DFT results

ZrRuSb (space group F-43m), (110) surface, 11.1 Å film; DFT (PBEsol); surface energy: 1.55 J/m²
Bi₂O₂(BO₃) (space group Cmc2₁), (311) surface plane; r2SCAN+rVV10; surface energy: 0.73 J/m²